LaPdAl4Ge2 [R-3m]; optPBE-vdW; unit cell volume (hexagonal axes) 500.8 Å³; number of atoms in the cell 24
Ga3P2As [Imm2]; RPBE; volume of the conventional unit cell (12 atoms) 272.5 Å³
KCrVBr6 [P-31c]; r2SCAN+U+rVV10; volume of the conventional unit cell (Z = 2) 545.9 Å³
CsRbMg2P2 [P4mm]; DFT-r2SCAN; volume of the unit cell 168.4 Å³; number of formula units Z 1
anti-CdI2-type tantalum hemicarbide; SevenNet-0 (machine-learned potential); unit cell volume (Z = 1) 42.08 Å³
VW2Mo3C6 [P3m1]; DFT-PBEsol; unit cell volume 120.9 Å³; number of formula units Z 1
BaCaPt2Sn2 [P-3m1]; DFT-r2SCAN; volume of the unit cell 154.9 Å³; number of atoms in the cell 6
Sc3Pd2Au [P4/mmm]; SG4; unit cell volume 108.0 Å³; number of atoms in the cell 6; volume per atom 18.00 Å³
Ca4LaGa5 [P4/mmm]; DFT-r2SCAN; unit-cell volume (10 atoms) 248.0 Å³
Li4Br3Cl [Pm-3m]; DFT-PBEsol; unit cell volume 151.7 Å³; number of formula units Z 1; volume per atom 18.96 Å³
BaSrPdGa [R3m]; vdW-DF2; cell volume V (hexagonal axes, Z = 3) 463.3 Å³
Mg2HfTa3N6 [C2/m]; DFT-r2SCAN; unit-cell volume (24 atoms) 253.7 Å³
SrInPb [Pnma]; DFT-PBEsol; unit cell volume 370.6 Å³; number of atoms in the cell 12
PbGeSi6 [Cm]; DFT-HSE06; cell volume (16 atoms) 358.5 Å³
Al4Ga2NP2As3 [Cm]; PET-MAD-S 1.6 (machine-learned potential); cell volume V (Z = 2) 474.6 Å³
BAlP2 [R3m]; PBE+D3(BJ); unit-cell volume (hexagonal axes) 188.1 Å³; number of atoms in the cell 12
Ti4Mn2InAl [P-4m2]; DFT-r2SCAN; unit-cell volume 132.3 Å³; number of formula units Z 1
CdCo3Al2 [P4/mmm]; DFT-r2SCAN; cell volume V (Z = 1) 73.94 Å³
BeZn2S3 [Imm2]; DFT-PBEsol; volume of the unit cell 208.3 Å³; number of atoms in the cell 12
Zn5TeS2Se2 [P1]; DFT-PBEsol; unit cell volume 220.1 Å³; number of formula units Z 1
Mg5VO6 [C2/m]; DFT-r2SCAN; volume of the unit cell (Z = 2) 226.4 Å³
Ba2SrZr2SnO9 [P3m1]; MACE-MPA-0 (machine-learned potential); volume of the conventional unit cell 223.6 Å³; number of formula units Z 1
Ni2AgSi [P4/mmm]; DFT-r2SCAN; cell volume 49.10 Å³; number of formula units Z 1; volume per atom 12.28 Å³
Pb4SnSe3Te2 [I4mm]; PET-OMAD-S (machine-learned potential); unit cell volume (20 atoms) 602.9 Å³
C6H2O2N2Cl2 [P-1]; r2SCAN+rVV10; unit cell volume 360.9 Å³; number of formula units Z 2
Na2ZnSiTe4 [I-4]; vdW-DF-C09 (remark: doubtful: it relaxed to a cell whose proportions differ from the given one's by over 8%); unit cell volume 491.7 Å³; number of formula units Z 2
D022 niobium trialuminide [I4/mmm]; PBE+rVV10L; unit cell volume (8 atoms) 127.3 Å³
V4C2PS [P-6m2]; SevenNet-l3i5 (machine-learned potential); cell volume V 89.87 Å³; number of atoms in the cell 8
Cr3MnTe4 [P2/m]; PET-OMat-S (machine-learned potential); unit cell volume 186.0 Å³; number of formula units Z 1
MoRuCo2 [I4/mmm]; DFT-PBEsol; volume of the unit cell (Z = 2) 96.48 Å³; volume per atom 12.06 Å³
RbYTe2 [P63/mmc]; MACE-MPA-0 (machine-learned potential); volume of the unit cell 305.5 Å³; number of formula units Z 2
Nb4Mo3Pt [Pmmm]; DFT-HSE06; volume of the unit cell 131.7 Å³; number of formula units Z 1; volume per atom 16.47 Å³